Calculated properties

Formula  Symmetry  Case  Method  Remark  Result  measured
Ge2As2Te5  P-3m1  neutral Ge vacancy, 36-atom cell  PBEsol0  -  calculated max. energy gap near E_F 0.722 eV; calculated energy gap between occupied and unoccupied states 0.000 eV  -
KNa2FeF6  Fm-3m  bands: r2scan  constrained RPA (on r²SCAN's bands without spin)  -  cRPA Hubbard U for the frontier d bands 7.2 eV; cRPA Hund's coupling J for the frontier d bands 0.55 eV; cRPA U/W ratio of the frontier d bands 2.71; energy needed to transfer an electron from one ion to another, normalized by its orbitals' broadening from hopping 46.94  -
RbAgUSe3  Cmcm  -  r²SCAN+rVV10  -  calculated density 6.50 g/cm3; crystal binding energy relative to isolated atoms 4.30 eV per atom  -
CuSi2O5  Cmc21  transition: Curie  PBE force theorem  -  θ_CW (magnetic force theorem) -61 K  -
KAu3Se2  C2/m  -  DFT-r2SCAN  -  calculated density 7.67 g/cm3; crystal binding energy relative to isolated atoms 3.13 eV per atom  -
delafossite CuNbN2  -  -  DFT-r2SCAN  -  calculated density 6.18 g/cm3; decomposition energy ΔE_d (compound minus competing phases) 137 meV per atom; crystal binding energy relative to isolated atoms 5.56 eV per atom  -
Zr4V8N7  Cmm2  -  DFT-PBE  -  compression modulus 235 GPa  -
TaTiSi  P3m1  -  PET-OMAD-S (machine-learned potential)  -  volume 16 Å3/atom  -
rutile-type iridium oxide  -  at p = 6 GPa  DFT-PBEsol  -  N(E) within ~0.2 eV of E_F 0.461 states/eV per atom; VRH shear modulus G 98.83 GPa; polycrystalline Young's modulus (Hill) 269.5 GPa; elastic stiffness constant C11 354.3 GPa; elastic stiffness constant C12 315.7 GPa; elastic stiffness constant C13 247.0 GPa  -
ZnRh2O4  Fd-3m  -  DFT-r2SCAN  -  max. principal κ_L (300 K, BTE, r2SCAN) 52.76 W m⁻¹ K⁻¹; phonon mean free path at 50% cumulative lattice thermal conductivity at 300 K (BTE, r2SCAN) 180.8 nm; average lattice thermal conductivity κ_L at 300 K without isotope scattering (Boltzmann transport equation, r2SCAN) 55.01 W m⁻¹ K⁻¹; 4ph scattering rate Γ_4ph normalised by the total rate for heat-carrying modes at 300 K (BTE with r2SCAN force constants) 6 %; relative increase in r²SCAN κ_lat at T = 300 K on removing phonon-isotope scattering 4.3 %  -
HfSnS3Se  Cm  sheet, 1 layer  rev-vdW-DF2  -  cleavage energy E_cl 0.4 J m-2  -
BiTeF  P3m1  -  DFT-HSE06  -  calculated smallest direct gap 1.62 eV  -
Li6Mg5In4Cl20  I4/mmm  -  r²SCAN+rVV10  -  calculated density 2.84 g/cm3; decomposition energy ΔE_d (compound minus competing phases) 30 meV per atom; crystal binding energy relative to isolated atoms 3.48 eV per atom  -
AgAu2Sn3Sb3  R3m  -  DFT-r2SCAN  -  magnetic moment per atom 0.0 Bohr magnetons per atom  -
RuCd2H6  R-3  -  r²SCAN+rVV10  -  formation enthalpy 0.0 eV per atom  -
Bi2ONF  Pnma  -  DFT-HSE06  -  calculated energy band gap 1.8 eV  -
alpha-PbO2-type germanium dioxide  -  -  PBEsol+D3(BJ)  doubtful: it includes the strain energy of another functional's geometry  formation enthalpy -1.8 eV per atom  GeO2 (phase not stated): formation enthalpy -580 kJ/mol (298 K)
YMn4Ag3  P4/mmm  -  DFT-r2SCAN  -  calculated density 7.39 g/cm3; decomposition energy ΔE_d (compound minus competing phases) 66 meV per atom; crystal binding energy relative to isolated atoms 3.26 eV per atom; density of states at the Fermi energy 0.42 per eV per atom  -
Co2FeCl7  C2/m  -  r²SCAN+U  -  calculated energy band gap 1.8 eV  -
cesium auride (CsAu)  Pm-3m  -  HSE06@PBE  -  calculated E_g (direct) 1.501 eV  -
silver oxide (Ag2O)  I41/amd  -  DFT-PBE  -  magnetic moment per atom 0.0 Bohr magnetons per atom  -
orthorhombic strontium zirconate  Pnma  -  HSE06@PBE  -  calculated E_g (direct) 5.746 eV  -
Mg8SnSi3  Pm-3m  -  DFT-PBEsol  -  formation enthalpy -0.2 eV per atom  -
LiMoF6  R-3  -  DFT-r2SCAN  -  calculated density 3.51 g/cm3; decomposition energy ΔE_d (compound minus competing phases) -30 meV per atom; crystal binding energy relative to isolated atoms 4.42 eV per atom  -